Computed values

- Sr2SnSe4 in P21/c: r²SCAN+rVV10 average electron effective mass 0.33 m₀
- CsInS2 in I-4m2: DFT-r2SCAN average electron effective mass 0.27 m₀